Computed values

r2SCAN+rVV10 gives DyMoO4Br [P-1] a cell volume (28 atoms) of 480.2 Å³.
PBEsol predicts that ZnBa3O [Pm-3m] has a cell volume (5 atoms) of 154.8 Å³ and a volume per atom of 30.96 Å³.
optB88-vdW predicts that C49 TiGe2 has a cell volume of 203.7 Å³ and a number of formula units Z of 4.
BLYP gives NbWSi4 [C2/m] a cell volume (12 atoms) of 180.4 Å³.
r2SCAN gives Pt5Sb [Cmmm] a cell volume of 193.6 Å³ and a number of atoms in the cell of 12.
PBEsol gives Ni2IrW [I4/mmm] a cell volume of 100.6 Å³ and a number of formula units Z of 2.
PBEsol gives ZrNiLa2O6 [R-3] (remark: not the ground state) a cell volume (hexagonal axes, 30 atoms) of 381.6 Å³.
PBEsol predicts that AlAg2H5 [P4/mmm] has a cell volume of 82.09 Å³ and a number of atoms in the cell of 8.
r2SCAN predicts that Al2PSb [P-4m2] has a cell volume (4 atoms) of 98.71 Å³.
r2SCAN gives Mn4LiGe3Te8 [P4mm] a cell volume of 464.0 Å³ and a number of formula units Z of 1.
r2SCAN predicts that AlInCu2Se4 [I-42m] has a cell volume of 368.2 Å³ and a number of formula units Z of 2.
PET-OMAD-S+D3(BJ) (machine-learned potential) predicts that SnF4 [I4/mmm] has a cell volume (Z = 2) of 131.4 Å³.
r2SCAN+U gives Fe3KO4 [I-42d] a cell volume (32 atoms) of 609.9 Å³ and a volume per atom of 19.06 Å³.
rVV10 gives AuAsO4 [C2/c] (remark: doubtful: it relaxed to a cell whose proportions differ from the given one's by over 8%) a cell volume (Z = 4) of 366.9 Å³.
MACE-MPA-0 (machine-learned potential) predicts that Ba5As3 [P63/mcm] has a cell volume of 610.4 Å³ and a number of atoms in the cell of 16.
r2SCAN gives Ti6TaZn3Ga18 [P4mm] a cell volume of 426.4 Å³, a number of formula units Z of 1 and a volume per atom of 15.23 Å³.
r2SCAN predicts that Ca3N2 [Ia-3] has a cell volume of 1480 Å³ and a number of formula units Z of 16.
r2SCAN predicts that Co2Sb3Te [Pm] has a cell volume (6 atoms) of 123.2 Å³ and a volume per atom of 20.54 Å³.
PBE gives LiNa3C4 [Pmm2] a cell volume of 133.6 Å³, a number of formula units Z of 1 and a volume per atom of 16.71 Å³.
SevenNet-l3i5 (machine-learned potential) predicts that Y2LuLaO6 [I-42m] has a cell volume (Z = 2) of 300.8 Å³.
PBEsol gives CdAu2GeS4 [Pmn21] a cell volume of 353.9 Å³ and a number of atoms in the cell of 16.
r2SCAN gives Pt2Ni4W3 [Immm] a cell volume of 238.1 Å³, a number of atoms in the cell of 18 and a volume per atom of 13.23 Å³.
PET-OMAD-S (machine-learned potential) gives CaO [P63/mmc] a cell volume of 64.26 Å³ and a number of atoms in the cell of 4.
r2SCAN predicts that Zn9Cu6Mg2Ca2 [R-3m] has a cell volume (hexagonal axes, 57 atoms) of 878.9 Å³.